When Sr2FeRuO6 [Fm-3m] is calculated with PBEsol (remark: doubtful), the enthalpy of formation is -2.00 eV/atom.